PBE0 run on HfZrO4 (Pc, #7), pair made of Ga replacing Hf and Ga replacing Hf, atomically ordered alloy (remark: some electrons of Ga_Hf–Ga_Hf(-4) may be the host's own; some electrons of Ga_Hf(-3) may be the host's own; the host may rearrange around Ga_Hf(-3)) finished: E_b for Ga_Hf³⁻ + Ga_Hf⁻ -> (Ga_Hf-Ga_Hf)⁴⁻ (positive = bound) = 0.06 eV
HSE06 run on m-HfO2, pair made of In replacing Hf and Y replacing Hf (remark: the host may rearrange around In_Hf–Y_Hf(0)) finished: E_b for In_Hf⁰ + Y_Hf⁰ -> (In_Hf-Y_Hf)⁰ (positive = bound) = 1.15 eV
HSE06 run on β-Si3N4 (P63/m, #176), pair made of B replacing Si and Ge replacing Si (remark: some electrons of B_Si–Ge_Si(-3) may be the host's own) finished: E_b for Fermi level at the conduction band minimum (positive = bound) = -0.75 eV
HSE06 run on alpha-GaN, pair made of Cd replacing Ga and an interstitial F atom (remark: Cd_Ga–F_i can rearrange into a lower defect; F_i can rearrange into a lower defect) finished: E_b for Cd_Ga⁻ + F_i⁺ -> (Cd_Ga-F_i)⁰ (positive = bound) = 0.53 eV, E_b for Cd_Ga⁻ + F_i⁰ -> (Cd_Ga-F_i)⁻ (positive = bound) = 0.36 eV, E_b for Cd_Ga⁻ + F_i⁻ -> (Cd_Ga-F_i)²⁻ (positive = bound) = -0.17 eV